triclinic Al<sub>2</sub>BeTe<sub>3</sub>Se (No. 1) (-3% uniaxial strain along [100]) was studied in r²SCAN, where its low-frequency dielectric constant equals 9.0.
A substitutional I impurity at the Se site in triclinic ruthenium molybdenum selenide RuMo<sub>2</sub>Se<sub>4</sub> (No. 2) (site 2i at 0.28 0.79 0.78) was studied in DD-RSH-CAM, where its transition level ε(0/+1) measured from the VBM equals 0.87 eV and its transition level ε(0/+1) measured down from the CBM equals 0.03 eV.
The (301) facet of orthorhombic Bi<sub>2</sub>SeS<sub>2</sub> (No. 62) was studied in r²SCAN, where its surface energy equals 0.18 J m-2.
Ti3Fe4Zn (P4/mmm) was studied in r²SCAN, where its Re ε<sub>r</sub> at 633 nm wavelength equals 3.1 and its optical dielectric constant (imaginary part, 633 nm) equals 17.